Simulation summary

Formula & Space group & Case & Functional & Result \\
\hline
scandium(III) sulfide & C2/m & hole transport & HSE06 + SOC & maximum PF/τ at 300 K with a Seebeck coefficient of at least 100 μV/K in magnitude 7.0 ×10¹⁰ W/(m K² s) \\
zinc tungstate & C2/c & n-type carriers & HSE06 + SOC & maximum PF/τ at 300 K 9.5 ×10¹⁰ W/(m K² s); maximum PF/τ at 600 K 23 ×10¹⁰ W/(m K² s); maximum PF/τ at 900 K 30 ×10¹⁰ W/(m K² s) \\